Within r²SCAN, YAgOTe (P4/nmm) is found to have a formation enthalpy of -2.04 eV atom⁻¹.

V4AlZn5 (P1) was studied in PBEsol, where its formation enthalpy equals -0.01 eV atom⁻¹.

triclinic Y₆CrSi₂S₁₄ (P1) was studied in r²SCAN, where its formation enthalpy equals -1.86 eV atom⁻¹.

Within r2SCAN+U, orthorhombic MnWO₃Cl₂ (Cmcm) is found to have a formation enthalpy of -1.89 eV atom⁻¹.

hexagonal titanium copper carbide (Ti₄CuC₃) (P6₃/mmc) was studied in r²SCAN, where its formation enthalpy equals -0.75 eV atom⁻¹.

Within OFR2, tetragonal Ca-Ru-Al compound CaRu₂Al₃ (P4/mmm) is found to have a formation enthalpy of -0.48 eV atom⁻¹.

rhombohedral Ge₆SnTe₈ (R3̄) was studied in rev-vdW-DF2, where its formation enthalpy equals -0.03 eV atom⁻¹.

Within r2SCAN+U, In3MoO7 (P21) is found to have a formation enthalpy of -1.88 eV atom⁻¹.

Within r²SCAN, triclinic rubidium scandium tin fluoride (RbScSn₂F₈) (P1̄) is found to have a formation enthalpy of -3.12 eV atom⁻¹.

Within vdW-DF-cx, hexagonal lithium barium silver phosphide (LiBa₂AgP₂) (P6̄m2) is found to have a formation enthalpy of -0.95 eV atom⁻¹.

monoclinic Li-Ag-Hg compound Li₃AgHg (C2/c) was studied in r²SCAN, where its formation enthalpy equals -0.25 eV atom⁻¹.

Within r²SCAN, tetragonal Nd-Cu-Al compound NdCu₉Al₂ (I4₁/amd) is found to have a formation enthalpy of -0.20 eV atom⁻¹.

Within r²SCAN, triclinic Zn₂SnSiSbAs₃ (P1) is found to have a formation enthalpy of -0.20 eV atom⁻¹.

Within r2SCAN+rVV10, monoclinic potassium magnesium bismuth selenide (KMg₂BiSe) (P2₁/c) is found to have a formation enthalpy of -0.89 eV atom⁻¹.

Within MACE-MPA-0 (machine-learned potential), Ti2TaNi (P4/mmm) (remark: doubtful: it relaxed to a cell whose proportions differ from the given one's by over 8%) is found to have a formation enthalpy of -0.18 eV atom⁻¹.

chalcopyrite zinc silicon phosphide (I4̄2d) was studied in B3LYP, where its formation enthalpy equals -0.41 eV atom⁻¹. When it is measured, the formation enthalpy is -123.9 kJ/mol.

trigonal PtP₂O₆F₂ (P3̄) was studied in r2SCAN+rVV10, where its formation enthalpy equals -2.00 eV atom⁻¹.

Within r²SCAN, EuMg5 (F-43m) is found to have a formation enthalpy of -0.03 eV atom⁻¹.

Within vdW-DF2, trigonal WNbSi₄C₆ (P3m1) (remark: doubtful: it includes the strain energy of another functional's geometry) is found to have a formation enthalpy of 0.05 eV atom⁻¹.

tetragonal Ti-Ta-Co-Ag compound TiTaCo₄Ag₂ (P4̄m2) was studied in MACE-MPA-0 (machine-learned potential), where its formation enthalpy equals 0.12 eV atom⁻¹.

monoclinic NaYbP₂O₇ (P2₁/c) was studied in r²SCAN, where its formation enthalpy equals -2.77 eV atom⁻¹.

orthorhombic Am₂O₂(CO₃) (Cmcm) was studied in r²SCAN, where its formation enthalpy equals -2.68 eV atom⁻¹.

Within r²SCAN, monoclinic La-Ru-Zn compound La₈RuZn₂ (C2/m) is found to have a formation enthalpy of -0.18 eV atom⁻¹.

Within r²SCAN, Sc4IrGa3 (P4/mmm) is found to have a formation enthalpy of -0.76 eV atom⁻¹.

Within r2SCAN+U, Pb2MgFeO6 (R3) is found to have a formation enthalpy of -1.59 eV atom⁻¹.

Within MACE-MPA-0 (machine-learned potential), orthorhombic Sr-Ag compound SrAg₃ (Pnma) is found to have a formation enthalpy of -0.23 eV atom⁻¹.

Within HSE06, tetragonal Mg-Ag-Al compound Mg₃Ag₄Al (I4/mmm) is found to have a formation enthalpy of -0.21 eV atom⁻¹.

Within rev-vdW-DF2, rhombohedral La₂Te₂S (R3̄m) is found to have a formation enthalpy of -1.65 eV atom⁻¹.

rhombohedral LaZnPO (R3̄m) was studied in r²SCAN, where its formation enthalpy equals -2.12 eV atom⁻¹.

Ba3CaRh2O8 (P-3m1) was studied in r²SCAN, where its formation enthalpy equals -1.99 eV atom⁻¹.

Within PBEsol, LaY2TiO (P4/mmm) is found to have a formation enthalpy of -1.07 eV atom⁻¹.

Within r2SCAN+rVV10, cubic cesium hexabromotantalate(V) (F4̄3m) is found to have a formation enthalpy of -1.34 eV atom⁻¹.